* VSeBr (P2_1/m, No. 11), under 2 GPa pressure: HSE06+D3 longest distance from Se to its first shell of neighbours 2.487 Å, change in volume -7.191 %